First-principles data

At the r2SCAN meta-GGA level, YScGa (space group P-62m) shows an elastic constant C11 of 124 GPa, an elastic constant C12 of 30.4 GPa, an elastic constant C13 of 54.3 GPa, an elastic constant C33 of 92.4 GPa and an elastic constant C44 of 60.0 GPa. According to r2SCAN meta-GGA, orthorhombic CaNi5P2 (space group Immm, no. 71) has an elastic constant C11 of 226 GPa, an elastic constant C12 of 96.5 GPa, an elastic constant C13 of 105 GPa, an elastic constant C22 of 324 GPa, an elastic constant C23 of 75.7 GPa and an elastic constant C33 of 231 GPa. At the r2SCAN meta-GGA level, MgRuIrSi (space group F-43m) shows an elastic constant C11 of 417 GPa, an elastic constant C12 of 133 GPa and an elastic constant C44 of 96.7 GPa. According to r2SCAN meta-GGA, orthorhombic Cu2CdSiTe2S2 (space group Fmm2, no. 42) has an elastic constant C44 of 32.2 GPa, an elastic constant C55 of 33.3 GPa and an elastic constant C66 of 15.6 GPa. At the r2SCAN meta-GGA level, tetragonal Pt9In2Ga (space group P4/mmm, no. 123) shows an elastic constant C11 of 293 GPa, an elastic constant C12 of 194 GPa, an elastic constant C13 of 190 GPa, an elastic constant C33 of 296 GPa, an elastic constant C44 of 85.9 GPa and an elastic constant C66 of 87.3 GPa. According to r2SCAN meta-GGA, monoclinic SrCaAg2F6 (space group P2_1/c, no. 14) has an elastic constant C44 of 16.7 GPa, an elastic constant C55 of 10.0 GPa, an elastic constant C66 of 24.1 GPa, an elastic constant C15 of 1.8 GPa, an elastic constant C25 of 3.1 GPa and an elastic constant C35 of -2.4 GPa. According to r2SCAN meta-GGA, orthorhombic YGe2 (space group Cmmm, no. 65) has an elastic constant C44 of 48.6 GPa, an elastic constant C55 of 63.8 GPa and an elastic constant C66 of 56.9 GPa. According to r2SCAN meta-GGA, Ca3C3Se (space group P1) has an elastic constant C11 of 126 GPa, an elastic constant C12 of 25.3 GPa, an elastic constant C13 of 26.2 GPa, an elastic constant C22 of 120 GPa, an elastic constant C23 of 61.0 GPa and an elastic constant C33 of 105 GPa. According to r2SCAN meta-GGA, monoclinic Cs2CO3 (dicesium carbonate) (space group P2_1/c, no. 14) has an elastic constant C11 of 40.0 GPa, an elastic constant C12 of 14.8 GPa, an elastic constant C13 of 16.3 GPa, an elastic constant C22 of 43.5 GPa, an elastic constant C23 of 21.3 GPa and an elastic constant C33 of 23.9 GPa. According to r2SCAN meta-GGA, monoclinic Ti4PTe5 (space group C2/m, no. 12) has an elastic constant C46 of -3.5 GPa. At the r2SCAN meta-GGA level, tetragonal Rb2HgO2 (space group I4/mmm, no. 139) shows an elastic constant C11 of 37.4 GPa, an elastic constant C12 of 18.5 GPa, an elastic constant C13 of 21.6 GPa, an elastic constant C33 of 81.6 GPa, an elastic constant C44 of 8.9 GPa and an elastic constant C66 of 19.6 GPa. According to r2SCAN meta-GGA, Sc4Pt5Cu (space group P4/mmm) has an elastic constant C11 of 209 GPa, an elastic constant C12 of 156 GPa, an elastic constant C13 of 110 GPa, an elastic constant C33 of 268 GPa, an elastic constant C44 of 58.8 GPa and an elastic constant C66 of 79.4 GPa.